Computed values

Calculations on CuPdSr₃ in P2₁/m with DFT-r2SCAN (remark: metallic, and in good metals electrons carry most of the heat) yield a Pugh ratio (K/G) of 1.87, a compressional wave velocity of 3.07 km s⁻¹, a transverse sound velocity of 1.72 km s⁻¹, an average sound speed v_avg of 1.91 km s⁻¹, a Debye temperature θD of 177 K and a minimum lattice thermal conductivity of 0.35 W m⁻¹ K⁻¹.